DFT results

[hybrid DFT (HSE06)] Hg3SiSe2F6 (P-3m1, trigonal): calculated bandgap energy = 3.99 eV
[DFT (r2SCAN)] Hg (P63/mmc, hexagonal): calculated bandgap energy = 0.00 eV; vs experiment: Hg (solid, R-3m): band gap 0 eV (a metal, no gap)
[HSE06@PBE] rutile MgF2 (P42/mnm), at 2 GPa: calculated bandgap energy = 9.43 eV; vs experiment: MgF2 (P42/mnm) at ambient pressure: band gap 12.2 eV
[DFT (PBE)] rock salt KH, in the unit cell of RbH: calculated bandgap energy = 3.34 eV